At the PBEsol+DMFT at 600 K, paramagnetic level, LiIr₂O₆ (P321) shows a mass enhancement m*/m from DFT+DMFT of 1.18, a DMFT Sommerfeld coefficient Cel/T per formula unit of 18.6 mJ/(mol K²), a largest DMFT instantaneous on-site magnetic moment (z component) of 1.55 Bohr magnetons, a largest long-lived local moment of the paramagnet along a single axis from dynamical mean-field theory of 0.20 Bohr magnetons and a paramagnetic DMFT band gap of 0.0 eV.
According to PBEsol+DMFT at 600 K, paramagnetic, Sc₄TiN₅ (C2/m) has a mass enhancement m*/m from DFT+DMFT of 1.06, a DMFT Sommerfeld coefficient Cel/T per formula unit of 4.2 mJ/(mol K²), a DMFT instantaneous local magnetic moment of 1.332 Bohr magnetons, a long-time local moment from DMFT of 0.06 Bohr magnetons and a paramagnetic DMFT band gap of 0.0 eV.